Simulation summary

Ta₂CO₇ (No. 2); r2SCAN+rVV10; cell volume V: 996.8 Å³; number of formula units Z: 8
FeP4O12 (C2/c); r2SCAN+U; cell volume V: 898.3 Å³; number of formula units Z: 4
CuRuLa₂Sb₄ (No. 115); MACE-MPA-0 (machine-learned potential); cell volume V: 203.1 Å³; number of formula units Z: 1
InAl2As3 (P3m1); GGA-PBEsol; cell volume V (6 atoms): 147.6 Å³
Ga4NAs3 (I-42m); GFN1-xTB (tight binding); cell volume V: 329.7 Å³; number of atoms in the cell: 16
SnMn₃ (No. 194); PET-OMat-S (machine-learned potential); cell volume V: 104.7 Å³; number of atoms in the cell: 8; volume per atom: 13.09 Å³
Sn₂In₂O₅ (No. 164); r2SCAN+rVV10; cell volume V: 130.3 Å³; number of formula units Z: 1; volume per atom: 14.48 Å³
TiZrO₄ (No. 119); GGA-PBE; cell volume V: 157.0 Å³; number of atoms in the cell: 12; volume per atom: 13.08 Å³